B2 CoAl in Pm-3m was studied in DFT-PBEsol, where its unit-cell volume (2 atoms) equals 22.67 Å³.
Within DFT-PBEsol, Nb<sub>6</sub>CuAg<sub>3</sub> in Amm2 (remark: doubtful: it relaxed to a cell whose proportions differ from the given one's by over 8%) is found to have a unit-cell volume of 335.1 Å³ and a number of formula units Z of 2.
B2 VRu in Pm-3m was studied in DFT (LDA), where its unit-cell volume equals 25.73 Å³ and its number of formula units Z equals 1.
Pt<sub>6</sub>Ir<sub>4</sub>AlCo in Amm2 was studied in DFT-HSE06 (remark: not the ground state; doubtful), where its unit-cell volume (Z = 2) equals 348.9 Å³ and its volume per atom equals 14.54 Å³.